Computed values

crystal & symmetry & method & DOS within ~0.4 eV of E$_{F}$ [states/eV per atom] & shear modulus (VRH average) [GPa] & VRH-averaged elastic modulus E [GPa] & highest zone-center phonon frequency of the computed cell [cm⁻¹] & enthalpy of mixing ΔH$_{mix}$ with respect to pure Im-3m lithium and Im-3m sodium [meV atom⁻¹] & isotropic Poisson ratio (VRH) \\
\hline
Na3Li & Fm-3m & GGA-PBEsol & 0.471 & 3.12 & 8.38 & 181.1 & 35.14 & 0.343 \\